Calculated properties

Formula  Space group  System  Theory  Remark  Result  observed
Ca6 Hf1 Se8  No. 225  -  HSE06  -  V/N 27 Å3/atom  -
N2TeS2  C2/m  -  r²SCAN+rVV10  -  N 2p orbital occupancy per atom 3.0; nitrogen 2p band centre (filled states only, valence band top at zero) -5.90 eV; Te 5s orbital occupancy per atom 2.0; tellurium 5s band centre (filled states only, valence band top at zero) -11.08 eV; Te 5p orbital occupancy per atom 2.6; tellurium 5p band centre (filled states only, valence band top at zero) -4.55 eV  -
As1 Bi2 Nb2 Ta1  No. 44  -  PET-OMAD-S (machine-learned potential)  -  lowest zone-centre optic mode frequency (negative when imaginary) 29.58 1/cm  -
amorphous Zr0.62Nb0.24Hf0.14O2.12  -  -  r²SCAN+rVV10  a learned potential made the glass  ρ 5.85 g/cm^3  -
Mo3WTe8  Imm2  +0.75% biaxial strain in the (010) plane  r²SCAN+rVV10  -  unit-cell edge length a 3.573 Å; lattice constant b 28.30 Å; lattice parameter c 6.189 Å; mass density 7.919 g/cm^3; average nearest-neighbor distance 2.729 Å; smallest first-neighbour distance of tellurium 2.728 Å  -
cubic gallium nitride  -  -  PBE0  -  calculated band gap 3.7 eV  band gap = 3.24 eV (zincblende, 300 K, direct)
Ce5 Ga2 Ge1  No. 140  -  r2SCAN  -  Ga 4p orbital occupancy per atom 2.1; occupied Ga 4p band center relative to the Fermi level -1.38 eV; Ge 4s orbital occupancy per atom 1.3; occupied Ge 4s band center relative to the Fermi level -8.05 eV; Ge 4p orbital occupancy per atom 2.8; occupied Ge 4p band center relative to the Fermi level -1.94 eV  -
cadmium sulphide (CdS)  No. 136  -  r²SCAN+rVV10  -  mass density 4.57 g/cm^3  CdS (phase not stated): density = 4.82 g/cm³ (single crystal, hexagonal, class 6mm)
Bi1 Ir1 Sr4  No. 15  recoil-free γ-ray resonance absorption by iridium-193  r2SCAN  -  isomeric shift of iridium referred to Ir metal 1.54 mm/s  -
Cl1 La1 O3 Te1  No. 62  -  r2SCAN  -  calculated minimum vertical band gap in the presence of SOC 4.48 eV  -
Pt2 Ta1  No. 71  +2.4% [100]/[010] shear strain  r2SCAN  -  lowest zone-centre optic mode frequency (negative when imaginary) 104.9 1/cm  -
B4 Ga1 N5  No. 119  temperature: 300, grain: 20  r2SCAN  -  c-axis lattice thermal conductivity at 300 K from the Boltzmann transport equation with r2SCAN 83.05 W/(m·K)  -